Simulation summary

| Compound | Space group | Method | Remark | Result |
|---|---|---|---|---|
| monoclinic AlTaO$_{4}$ | P2$_{1}$/c, No. 14 | r2SCAN | - | unit cell volume (Z = 2) 124.2 Å³ |
| Ba2PuSbO6 | I4/m | r2SCAN | - | unit cell volume (Z = 2) 314.6 Å³ |
| trigonal PtCuAl$_{3}$ | P3m1, No. 156 | r2SCAN | - | unit cell volume (Z = 1) 76.94 Å³ |
| Ga3Al3NAs5 | Pmm2 | PBE | - | unit cell volume (Z = 1) 255.6 Å³; volume per atom 21.30 Å³ |
| hexagonal SrPd$_{5}$ | P6/mmm, No. 191 | MACE-MPA-0 (machine-learned potential) | - | unit cell volume 115.6 Å³; number of formula units Z 1; volume per atom 19.27 Å³ |
| orthorhombic Cu$_{3}$B$_{6}$O$_{12}$·H$_{2}$O | Fdd2, No. 43 | r2SCAN | - | unit cell volume 1509 Å³; number of formula units Z 8; volume per atom 7.860 Å³ |
| ScNiZnAl | Imm2 | vdW-DF2 | - | unit cell volume (8 atoms) 126.8 Å³; volume per atom 15.85 Å³ |
| tetragonal Sc$_{2}$Ag$_{2}$Cu$_{2}$InSn | P$\bar{4}$m2, No. 115 | LDA | - | unit cell volume (8 atoms) 134.2 Å³ |
| hexagonal YNbN$_{2}$S | P$\bar{6}$m2, No. 187 | PET-OMat-S (machine-learned potential) | - | unit cell volume (10 atoms) 151.5 Å³; volume per atom 15.15 Å³ |
| hexagonal Mg$_{4}$IrAuIn$_{2}$ | P$\bar{6}$m2, No. 187 | HSE06 | - | unit cell volume 160.4 Å³; number of formula units Z 1; volume per atom 20.04 Å³ |
| tetragonal YBi$_{2}$Cu$_{2}$O$_{4}$S$_{2}$ | I4/mmm, No. 139 | r²SCAN+rVV10 | - | unit cell volume (Z = 2) 345.8 Å³ |
| monoclinic Be$_{2}$Ge$_{2}$PSbAs$_{2}$ | C2, No. 5 | PBE0 | - | unit cell volume 324.3 Å³; number of atoms in the cell 16; volume per atom 20.27 Å³ |
| Pb2Bi2Te5 | P3m1 | r²SCAN+rVV10 | - | unit cell volume (Z = 1) 312.9 Å³ |
| orthorhombic ZnGa$_{2}$As$_{3}$H$_{3}$Se | Cmc2$_{1}$, No. 36 | r2SCAN | - | unit cell volume 771.2 Å³; number of formula units Z 4 |
| W | Im-3m | GFN1-xTB (tight binding) | - | unit cell volume (2 atoms) 34.17 Å³ |
| monoclinic Hf$_{2}$MnSe$_{4}$ | C2/m, No. 12 | PBEsol | - | unit cell volume 286.4 Å³; number of atoms in the cell 14 |
| α-LiAlO$_{2}$ | - | r2SCAN | - | unit cell volume (hexagonal axes) 95.92 Å³; number of formula units Z 3; volume per atom 7.993 Å³ |
| cubic Sc$_{6}$Ga$_{2}$O | Fm$\bar{3}$m, No. 225 | r2SCAN | - | unit cell volume 670.7 Å³; number of formula units Z 4 |
| Nb2ON2F | C2/m | r2SCAN | - | unit cell volume (24 atoms) 326.2 Å³ |
| CrB-type YSi | Cmcm | r2SCAN | - | unit cell volume (Z = 4) 173.8 Å³ |
| NiAs-type MgTe | - | SG4 | - | unit cell volume (Z = 2) 102.1 Å³; volume per atom 25.52 Å³ |
| cubic MgCuF$_{3}$ | Pm$\bar{3}$m, No. 221 | r2SCAN | - | unit cell volume (Z = 1) 56.49 Å³ |
| NbMo | Cmmm | r2SCAN | - | unit cell volume (Z = 2) 66.66 Å³ |
| SnSi3 | C2/m | PET-OMat-S (machine-learned potential) | - | unit cell volume 378.2 Å³; number of atoms in the cell 16; volume per atom 23.64 Å³ |
| tetragonal Zr$_{2}$Ag$_{2}$Tl | I4/mmm, No. 139 | r2SCAN | - | unit cell volume (Z = 2) 203.6 Å³ |
| orthorhombic TaRuFeZn | Imm2, No. 44 | HISS | doubtful | unit cell volume 113.8 Å³; number of atoms in the cell 8; volume per atom 14.22 Å³ |
| rhombohedral K$_{4}$CdAsP | R3m, No. 160 | PBEsol | - | unit cell volume (hexagonal axes) 758.4 Å³; number of atoms in the cell 21 |
| rhombohedral BiScO$_{3}$ | R3c, No. 161 | MACE-MPA-0 (machine-learned potential) | - | unit cell volume (hexagonal axes) 427.5 Å³; number of atoms in the cell 30 |
| orthorhombic KP$_{5}$ | Imm2, No. 44 | r2SCAN | - | unit cell volume 350.2 Å³; number of formula units Z 2 |
| BiBr₂Ca₄P | P2/m | r2SCAN | - | unit cell volume 240.8 Å³; number of atoms in the cell 8; volume per atom 30.10 Å³ |
| triclinic La$_{8}$O$_{4}$Se$_{3}$S$_{5}$ | P1, No. 1 | PBEsol | - | unit cell volume 453.3 Å³; number of atoms in the cell 20; volume per atom 22.66 Å³ |
| Li5InTe4 | I-4 | HSEsol | - | unit cell volume (20 atoms) 560.2 Å³ |